Calculated properties

* baddeleyite (zirconia), fluorine-scandium pair (F_{O}–Sc_{Zr}): HSE (remark: shallow levels aren't counted) highest stable charge 1 e, lowest stable charge 0 e
* 3C-SiC [F-43m], interstitial H next to interstitial H: HSE (remark: shallow levels aren't counted) highest stable charge 2 e, lowest stable charge 0 e